compound & space group & theory & remark & result \\
\hline
Li7Nb8O24 & P1 & r2SCAN shifted to the HSE06 gap & - & computed onset above band gap 0.09 eV; onset of direct absorption at 10 per μm 5.30 eV; direct absorption at 589 nm 0.00 per μm; efficiency of an ideal solar cell 0.5 μm thick by direct absorption 16.8 % \\
Pd(111)/Al2O3(11−20) (corundum structure) interface & - & r2SCAN+rVV10 & - & spacing 1.83 Å \\
FeAlO(PO4) & P21/c & r2SCAN+U & - & electron mass (at 9° from c) 0.92 m_e; electron mass (along b) 1.1 m_e; electron mass (at 9° from the normal to the bc plane) 1.3 m_e \\
FeMoF6 & C2/m & r2SCAN+U & the magnetic order is undecided & magnetic moment 0.1 μB per atom \\